monoclinic AlYBa$_2$O$_5$ [P2$_1$/c] was studied in r²SCAN, where its 11 component of the elastic stiffness tensor in Voigt notation equals 144 GPa, its 12 component of the elastic stiffness tensor in Voigt notation equals 44.0 GPa, its 13 component of the elastic stiffness tensor in Voigt notation equals 50.7 GPa, its 22 component of the elastic stiffness tensor in Voigt notation equals 196 GPa, its 23 component of the elastic stiffness tensor in Voigt notation equals 61.5 GPa and its 33 component of the elastic stiffness tensor in Voigt notation equals 168 GPa. Sr3B6O11F2 [P21] was studied in r²SCAN, where its 44 component of the elastic stiffness tensor in Voigt notation equals 72.6 GPa, its 55 component of the elastic stiffness tensor in Voigt notation equals 63.3 GPa, its 66 component of the elastic stiffness tensor in Voigt notation equals 48.8 GPa, its 15 component of the elastic stiffness tensor in Voigt notation equals 25.5 GPa, its 25 component of the elastic stiffness tensor in Voigt notation equals 10.9 GPa and its 35 component of the elastic stiffness tensor in Voigt notation equals 8.3 GPa. monoclinic Sn$_3$ZrLi$_2$S$_6$ [C2/m] was studied in r²SCAN, where its average electron effective mass equals 0.81 mₑ. Within r²SCAN, hexagonal NiGe [P6/mmm] is found to have a maximum ρλ over the transport axes of 13.8 ×10⁻¹⁶ Ω m².